DFT results

Ba2CuAu3Al4 (P-4m2, #115)
functional: DFT (r2SCAN)
density of states at the Fermi level: 0.61 per eV per atom

BiMnRuO6 (P42nm, #102)
functional: r²SCAN+U
density of states at the Fermi level: 0.064 per eV per atom